Simulation summary

BaCuNiRh (R3m, No. 160); r2SCAN; mean Bader effective charge QB of Ba 1.23 e; mean Bader effective charge QB of Ni -0.27 e; mean Bader effective charge QB of Rh -0.75 e; mean Bader effective charge QB of Cu -0.21 e